DFT results

Formula & Space group & Method & Unit cell volume (Z = 4) [Å³] & Volume per atom [Å³] \\
\hline
InCuHfSe3 & Cmcm & DFT (PBEsol) & 526.0 & 21.92 \\